Compound & Symmetry & Functional & σ_abs at the first S K-edge XAS peak (BSE) [Mb] \\
\hline
CdGaSSb & R3m & the Bethe-Salpeter equation for an X-ray absorption spectrum (on r2SCAN's bands) & 0.28 \\